HSE06 hybrid DFT predicts that Cd2HgSSe2 (P3m1) has a unit cell volume of 168.1 Å³ and a number of atoms in the cell of 6. SevenNet-l3i5 (machine-learned potential) predicts that tetragonal AgBiF<sub>4</sub> (I4<sub>1</sub>/amd) has a unit cell volume (Z = 4) of 379.5 Å³. PBE+D3 gives orthorhombic O<sub>18</sub>Se<sub>5</sub>Sr<sub>2</sub>V<sub>3</sub> (Pnma) a unit cell volume of 1621 Å³ and a number of atoms in the cell of 112. DFT (PBEsol) predicts that B2 nickel monoaluminide has a unit cell volume of 23.43 Å³ and a number of atoms in the cell of 2. HSE06 hybrid DFT predicts that hexagonal CoMnP (P-62m) (remark: doubtful) has a unit cell volume of 109.2 Å³ and a number of atoms in the cell of 9. PET-OMat-S+D3(BJ) (machine-learned potential) gives orthorhombic CdSe<sub>4</sub>Zn<sub>3</sub> (Amm2) a unit cell volume of 406.0 Å³, a number of formula units Z of 2 and a volume per atom of 25.38 Å³. DFT (PBEsol) gives monoclinic Hf<sub>3</sub>N<sub>6</sub>Ti<sub>2</sub>W (C2/m) a unit cell volume of 251.6 Å³ and a number of formula units Z of 2. PET-MAD-S 1.6 (machine-learned potential) gives NbW6Al (C2/m) a unit cell volume of 256.5 Å³, a number of formula units Z of 2 and a volume per atom of 16.03 Å³.